Computed values

GaAl2P2N (I-4m2) was studied in PBEsol+D3(BJ), where its directionally averaged hole effective mass (harmonic mean) equals 0.254 m_e.
fluorite-type cobalt disilicide (Fm-3m) (+1% [110] uniaxial strain) was studied in GFN1-xTB (tight binding), where its lowest Γ-point phonon frequency excluding acoustic modes (imaginary reported as negative) equals 297.9 cm-1.
LaAl (Cmcm) was studied in PBE, where its magnetic moment per atom equals 0.00 Bohr magnetons per atom.
Within PBE+D3(BJ), a 2D slab of barium tetrafluorostannate (P4/nmm) (1L) is found to have an energy of cleavage of 0.28 J m⁻².
SrZrN2 (R-3m) was studied in r²SCAN+rVV10, averaged at 300 K, where its direction-averaged hole mass equals 0.54 m_e.
LaCuS2 (R-3m) was studied in PBEsol, where its lowest Γ-point phonon frequency excluding acoustic modes (imaginary reported as negative) equals 68.76 cm-1.
Within r2SCAN, UGeO4 (I41/amd) is found to have a largest atomic magnetic moment of 1.67 Bohr magnetons, a magnetization of 0.00 T and an energy gain of the FM state over the most stable alternative spin configuration of -6 meV per magnetic atom.
HS–Si(O)–CH2–Si(O)–NH2 dimers at +0.5% strain was studied in PBE, where its combined strain and steric hindrance energy equals 1.94 eV per dimer.
Within PBEsol, with the gap widened to HSE06's, RbInTe2 (I4/mcm) (carriers: electrons) is found to have an electronic part of the relative permittivity after widening the bandgap to that of HSE06 of 6.4 and a static dielectric constant ε0 with a scissor correction to the HSE06 gap of 10.1.
Tl2TeO3 (P21/c) was studied in HSE06, where its theoretical energy band gap equals 2.65 eV.
sodium azide (R-3m) (initial space group R3m) was studied in rSCAN (remark: doubtful: it includes the strain energy of another functional's geometry), where its relative energy vs. the R-3m polymorph equals 0.01 meV per atom.
Within PBEsol+D3(BJ), LiAlSi (F-43m) (+2% (110) biaxial strain) is found to have a lowest Γ-point phonon frequency excluding acoustic modes (imaginary reported as negative) of 340.6 cm-1.
Within r2SCAN, NaAlGeO4 (Pmc21) is found to have a density ρ of 4.79 g cm⁻³, a signed distance to the hull of all other phases (positive above) of 31 meV per atom and a crystal binding energy relative to isolated atoms of 5.25 eV atom⁻¹.
Within r²SCAN+rVV10, ZnGa2SiP4 (I-42m) is found to have a density ρ of 3.81 g cm⁻³, a signed distance to the hull of all other phases (positive above) of 1 meV per atom and a crystal binding energy relative to isolated atoms of 3.80 eV atom⁻¹.
Hg3Te2Cl2 (I2_13) was studied in r²SCAN+rVV10, where its formation energy per atom equals -0.55 eV atom⁻¹.
Within r²SCAN+U, FeOs2O6 (P42/mnm) is found to have a density ρ of 9.18 g cm⁻³, a signed distance to the hull of all other phases (positive above) of -14 meV per atom and a DOS at the Fermi level of 0.26 per eV per atom.
AlPb (P4/mmm) was studied in rSCAN, where its volume per atom equals 24.9 Å³/atom.
Within PET-OMat-S (machine-learned potential), ZrMoSi (Fmmm) is found to have a bulk modulus of 167 GPa.
SrSb4 (Im-3m) was studied in r²SCAN+rVV10, from the optical spectrum, where its ħω_p (Drude) equals 6.79 eV.
A (0 0 1) slab of pyrite-type rhodium ditelluride (film thickness 12.9 Å) was studied in r2SCAN, where its E_surf equals 0.44 J m⁻².
Within HSE06, YAuO2 (R-3m) is found to have a theoretical energy band gap of 3.60 eV.
Nb2S5 (I4/mmm) (P = 4 GPa) was studied in PBEsol, where its lattice constant a equals 6.449 Å, its unit-cell edge length c equals 10.38 Å, its density ρ equals 2.663 g cm⁻³, its average nearest-neighbor distance ⟨dNN⟩ equals 2.267 Å, its distance from sulfur to the closest atom in its first coordination shell equals 2.207 Å and its distance from sulfur to the furthest atom in its first coordination sphere equals 2.313 Å.
Within PBEsol, from the optical spectrum, Li6HgBi (R-3m) (wavelength: 555, thickness: 10) is found to have a ħω_p (Drude) of 4.79 eV.
Within r2SCAN, Mn3NTe (Pm-3m) is found to have a formation energy per atom of -0.32 eV atom⁻¹.
thallium arsenic selenide (R3m) was studied in r²SCAN+rVV10, where its me* equals 0.33 m_e.
Ga4P4Se3S13 (P1) was studied in DD-RSH-CAM with spin-orbit coupling, where its theoretical energy band gap equals 3.56 eV.
Within HSE06, the (110) surface of rock-salt BaTe (Fm-3m) (9.8 Å film) is found to have a theoretical energy band gap of 2.29 eV.
USnTe (P4/nmm) was studied in r²SCAN+rVV10, where its magnetic moment per atom equals 0.00 Bohr magnetons per atom.
Y2Ru2Te (P63/mmc) was studied in r2SCAN, where its formation energy per atom equals -0.77 eV atom⁻¹.
Within a learned potential, which relaxed it where DFT didn't, Hf3Si2N6 (R3m) is found to have a V (MLIP-relaxed) of 11.31 Å³/atom, an energy of formation from structural optimisation using only a machine-learning force field of -1.448 eV atom⁻¹ and an energy above hull after MLIP-only relaxation of 161 meV per atom.
Zn3S2F2 (I-4m2) was studied in r2SCAN, where its volume per atom equals 16.9 Å³/atom.
Within PBEsol, AlBAs2 (P-4m2) (-0.5% [100] uniaxial strain) is found to have a unit-cell edge length c of 5.431 Å, a density ρ of 4.333 g cm⁻³, an average nearest-neighbor distance ⟨dNN⟩ of 2.212 Å, a distance from aluminum to the closest atom in its first coordination shell of 2.402 Å, a distance from aluminum to the furthest atom in its first coordination sphere of 2.404 Å and an average lateral strain of 0.091 %.